Formula & Space group & Theory & Result \\
\hline
NbCs$_{5}$S$_{4}$Br$_{2}$ & Amm2 & r²SCAN+rVV10 shifted to the HSE06 gap & refractive index at 589 nm (along a) 1.94; refractive index at 589 nm (along b) 1.92; refractive index at 589 nm (along c) 1.93 \\
NbNaRb$_{2}$OF$_{5}$ & I4mm & r²SCAN shifted to the HSE06 gap & refractive index at 589 nm (across c) 1.51; refractive index at 589 nm (along c) 1.62 \\
C14H8Br2S2 & C2/c & r²SCAN+rVV10 shifted to the HSE06 gap & refractive index at 589 nm (along b) 1.78; refractive index at 589 nm (at 35° from c) 2.06; refractive index at 589 nm (at 48° from a) 2.21 \\
CrTiF6 (chromium titanium fluoride) & I4/mmm & r²SCAN+U shifted to the HSE06 gap & refractive index at 589 nm (across c) 1.71; refractive index at 589 nm (along c) 1.73 \\
C$_{10}$H$_{10}$Br$_{2}$Cu$_{2}$N$_{2}$ & P$\bar{1}$ & r²SCAN+rVV10 shifted to the HSE06 gap & refractive index at 589 nm (at 29° from a) 1.87; refractive index at 589 nm (at 34° from b) 2.23; refractive index at 589 nm (at 4° from c) 2.75 \\
NaLiBa2Br6 & P21/c & r²SCAN+rVV10 shifted to the HSE06 gap & refractive index at 589 nm (at 6° from a) 1.86; refractive index at 589 nm (nearly perpendicular to the ab plane) 1.86; refractive index at 589 nm (along b) 1.87 \\
strontium gadolinium tantalate & C2/m & r²SCAN shifted to the HSE06 gap & refractive index at 589 nm (along b) 1.99; refractive index at 589 nm (at 10° from a) 2.00; refractive index at 589 nm (nearly perpendicular to the ab plane) 2.01 \\
Li$_{2}$GeAt$_{4}$ & C2/m & r²SCAN+rVV10 shifted to the HSE06 gap & refractive index at 589 nm (nearly perpendicular to the ab plane) 3.02; refractive index at 589 nm (along b) 3.18; refractive index at 589 nm (at 7° from a) 3.25 \\